Simulation summary

SnGeSe2 (P4/mmm)
functional: DFT (LDA)
unit-cell volume: 96.40 Å³
number of atoms in the cell: 4

orthorhombic B6 Na3 O13 V1 (P2₁2₁2₁)
functional: DFT-PBE
remark: it relaxed far from the starting structure
volume of the conventional unit cell: 1036 Å³
number of atoms in the cell: 92
volume per atom: 11.26 Å³

tetragonal Ag2 Ba1 S4 Si1 (I4̄2m)
functional: DFT-HSE06
unit cell volume: 372.5 Å³
number of atoms in the cell: 16

cubic Ar (Pm3̄n)
functional: rVV10
volume of the unit cell: 291.1 Å³
number of atoms in the cell: 8
volume per atom: 36.39 Å³

triclinic Ac1 Ag5 S4 (P1̄)
functional: DFT-r2SCAN
unit cell volume (Z = 1): 241.7 Å³

tetragonal Au1 In1 Pt2 (I4/mmm)
functional: DFT-r2SCAN
conventional cell volume: 135.0 Å³
number of formula units Z: 2
volume per atom: 16.88 Å³

cubic Ag1 Cu1 Sn1 Y1 (F4̄3m)
functional: DFT-PBEsol
cell volume V (16 atoms): 306.0 Å³

trigonal Ag1 Li3 Lu4 Se8 (P3̄m1)
functional: PET-OMat-S (machine-learned potential)
volume of the conventional unit cell: 366.1 Å³
number of atoms in the cell: 16

In2Al3PAs4 (I-4m2)
functional: DFT-r2SCAN
volume of the unit cell: 488.4 Å³
number of atoms in the cell: 20
volume per atom: 24.42 Å³

monoclinic Au2 Bi1 In1 (Pm)
functional: DFT-r2SCAN
volume of the unit cell (4 atoms): 92.44 Å³
volume per atom: 23.11 Å³

orthorhombic Hf2 Pd3 Pt3 (Fmmm)
functional: DFT-PBEsol
cell volume V (Z = 4): 500.7 Å³

trigonal Ac1 Li2 Na1 P2 (P3̄m1)
functional: MACE-MPA-0 (machine-learned potential)
unit cell volume: 123.2 Å³
number of formula units Z: 1

Y2Ti2Si3 (C2/c)
functional: DFT-r2SCAN
conventional cell volume: 2670 Å³
number of formula units Z: 20

cubic F3 Tl1 V1 (Pm3̄m)
functional: DFT-PBEsol
cell volume V (5 atoms): 71.12 Å³

rhombohedral Hg4 Se4 Sn1 Te1 (R3m)
functional: rev-vdW-DF2
unit cell volume (hexagonal axes, Z = 3): 759.5 Å³

spinel CoRh₂O₄
functional: DFT-HSE06
cell volume (56 atoms): 613.2 Å³